Computed values

compound; method; remark; electronic contribution to the dielectric constant; static permittivity εs
a-Ga25Ge14Se61; r2SCAN+rVV10; a learned potential made the glass; 7.05; 12.0
amorphous Si67B28P5 oxide; r2SCAN+rVV10; a learned potential made the glass; 2.14; 3.75